Calculated properties

[r²SCAN] spinel Ni2GeO4: unit-cell volume (Z = 8) = 556.1 Å³, volume per atom = 9.930 Å³
[GGA-PBEsol] orthorhombic IrMoO5 (space group Amm2): unit-cell volume = 180.9 Å³, number of formula units Z = 2
[r²SCAN] orthorhombic Ca3Ni3Al (space group Cmcm): unit-cell volume (Z = 4) = 560.6 Å³
[r²SCAN] tetragonal Ag8Pb (space group I4/mmm): unit-cell volume (18 atoms) = 332.7 Å³
[GGA-PBEsol] tetragonal SrGeN (space group P4/nmm): unit-cell volume (6 atoms) = 108.5 Å³
[SevenNet-l3i5+D3(BJ) (machine-learned potential)] monoclinic Cd2SiO4 (space group C2/m): unit-cell volume (Z = 2) = 153.2 Å³
[GGA-PBEsol] Cd3Ga2 (space group P-3m1): unit-cell volume = 108.9 Å³, number of formula units Z = 1, volume per atom = 21.77 Å³
[PBE+U] rhombohedral CaCoC2O6 (space group R-3): unit-cell volume (hexagonal axes, Z = 3) = 331.8 Å³
[r²SCAN] orthorhombic La7Te (space group Cmcm): unit-cell volume (32 atoms) = 1182 Å³
[PBE+U] calcite-type MnCO3: unit-cell volume (hexagonal axes, 30 atoms) = 319.9 Å³
[r²SCAN] MnP-type PdGe (space group Pnma): unit-cell volume (8 atoms) = 129.1 Å³, volume per atom = 16.14 Å³
[rigid-ion Morse (force field)] monoclinic Mg6ZnO7 (space group C2/m): unit-cell volume = 264.9 Å³, number of formula units Z = 2
[r²SCAN0] orthorhombic Cs2AgF4 (space group Cmce): unit-cell volume (Z = 4) = 590.8 Å³
[HSE] delafossite CuGaO2 (space group R-3m): unit-cell volume (hexagonal axes) = 131.8 Å³, number of atoms in the cell = 12
[GGA-PBEsol] tetragonal Ga2AlBAs4 (space group I-42m): unit-cell volume (Z = 2) = 321.2 Å³
[r²SCAN] monoclinic LiAuSb2 (space group C2/m): unit-cell volume (Z = 2) = 177.9 Å³, volume per atom = 22.23 Å³
[r²SCAN] tetragonal TbFe2B2 (space group I4/mmm) (remark: doubtful: it relaxed to a cell whose proportions differ from the given one's by over 8%): unit-cell volume = 117.1 Å³, number of atoms in the cell = 10
[PET-OMAD-S (machine-learned potential)] chalcopyrite ZnGeAs2: unit-cell volume (16 atoms) = 358.9 Å³
[GGA-PBEsol] SrCaTe6 (space group P-4): unit-cell volume = 243.1 Å³, number of formula units Z = 1, volume per atom = 30.39 Å³
[r²SCAN+SOC] orthorhombic Fr2ZnTe2 (space group Ibam): unit-cell volume = 900.3 Å³, number of formula units Z = 4
[r²SCAN] TaN2 (space group P-1): unit-cell volume (72 atoms) = 1081 Å³
[r²SCAN] tetragonal NaZnSb (space group P4/nmm): unit-cell volume (Z = 2) = 145.4 Å³
[r²SCAN+rVV10] orthorhombic VSe5 (space group C2221): unit-cell volume (24 atoms) = 601.2 Å³, volume per atom = 25.05 Å³
[GGA-PBE] WMoO6 (space group P4/mmm): unit-cell volume (8 atoms) = 112.1 Å³
[PBE+U] Ag2NiP2O7 (space group C2/c): unit-cell volume (Z = 4) = 693.1 Å³, volume per atom = 14.44 Å³
[r²SCAN+rVV10] cubic MnZn3O4 (space group P-43m): unit-cell volume = 96.16 Å³, number of atoms in the cell = 8
[r²SCAN] tetragonal Ca2SnPF3 (space group P4/nmm): unit-cell volume (14 atoms) = 253.1 Å³
[HSE] Ba4PtAu (space group C2/m): unit-cell volume = 586.0 Å³, number of formula units Z = 2
[r²SCAN] rhombohedral Sr2IrBe (space group R3m): unit-cell volume (hexagonal axes) = 349.2 Å³, number of atoms in the cell = 12
[r²SCAN] La2YbNbO6 (space group P21/c): unit-cell volume (Z = 2) = 283.4 Å³
[r²SCAN] ScZrBe2C2 (space group P-6m2): unit-cell volume (Z = 1) = 61.86 Å³
[PET-OMat-S (machine-learned potential)] monoclinic Nb3AsP2 (space group C2): unit-cell volume = 401.7 Å³, number of atoms in the cell = 24, volume per atom = 16.74 Å³